hexagonal Ge2Sb2Te5 (P-3m1) / r2SCAN+rVV10 / quasi-static Q_LSPR (−ε_1/ε_2) at 633 nm: 0.10 / α_s (opaque sample): 33 % / daylight transmittance of a 10 nm film: 9 % / width of the hyperbolic region: 0.00 eV / ⟨ε_2^inter⟩ (800–2500 nm): 39
Sc3CuC2 (P6_3/mmc) / r²SCAN / quasi-static Q_LSPR (−ε_1/ε_2) at 633 nm: 0.13 / α_s (opaque sample): 43 % / daylight transmittance of a 10 nm film: 20 % / width of the hyperbolic region: 0.00 eV / ⟨ε_2^inter⟩ (800–2500 nm): 20